Computed values

HSE06+SOC run on potassium lithium aluminum hydride (K2LiAlH6) in R-3m, electron transport finished: thermopower at 600 K for a doping level of 1e+18 cm⁻³ = -479 uV/K, thermopower at 600 K for a doping level of 1e+19 cm⁻³ = -284 uV/K, thermopower at 600 K for a doping level of 1e+20 cm⁻³ = -114 uV/K